| crystal | space group | case | functional | calculated band gap E_g [eV] |
|---|---|---|---|---|
| C13H10O5 | P-1 | - | HSE06 | 3.9 |
| In1.5Ga0.5O3 | R-3c | random alloy | HSE06 | 2.9 |
| MgGaAlS3Te | P1 | - | HSE06 | 3.2 |
| MgTa2Ir3Sb3 | Cc | - | HSE06 | 1.5 |
| K3Fe5(PO4)6 | C2/c | - | HSE06 | 3.4 |
| Tl3Mg2Br7 | Cmmm | - | r2SCAN+rVV10 | 3.3 |
| HgC2NH2I2 | P-1 | - | r2SCAN+rVV10 | 2.6 |
| chalcopyrite BeSiN2 | I-42d | - | DD-RSH-CAM | 5.8 |
| Pb2SbAt | R-3m | - | r2SCAN+rVV10 | 0.0 |
| Zn2PtO4 | P4_322 | - | HSE06 | 3.5 |
| MgAl10O16 | R3m | - | r2SCAN+rVV10 | 5.5 |
| AcWO4Br | C2/m | - | HSE06 | 4.1 |
| CrIr3 | Pm-3m | +3% uniaxial strain along [111] | r2SCAN+SOC | 0.0 |
| ZrSnPt2Se8 | P1 | - | rev-vdW-DF2 | 0.3 |
| C4H3BrO4 | P-1 | - | r2SCAN+rVV10 | 3.0 |
| MgLu2Zn | P4/mmm | constrained to the MgLa2Zn lattice | HSE06 | 0.0 |